First-principles data

When Ga4NP2As (Cm) is calculated with DFT-PBEsol, the unit-cell volume (16 atoms) is 290.3 Å³.